DFT results

Ti2Pd2GaSb (space group I-42d) by r²SCAN => Fröhlich coupling constant α for holes 0.251, polaronic binding energy of a hole 7.7 meV, average LO phonon energy 30 meV
Sr3CoInO6 (space group R-3c) by r2SCAN+U => Fröhlich coupling constant α for holes 4.21, polaronic binding energy of a hole 251 meV, average LO phonon energy 56 meV